H1 K1 Mo1 O4 (space group #19) | r2SCAN meta-GGA | electron self-trapping energy: 1.79 eV | depth of the self-trapped electron's level: 3.49 eV | depth of the level of an electron self-trapped on Mo: 3.49 eV
Mg1 O6 V2 (space group #147) | r2SCAN meta-GGA | electron self-trapping energy: 0.50 eV | depth of the self-trapped electron's level: 1.27 eV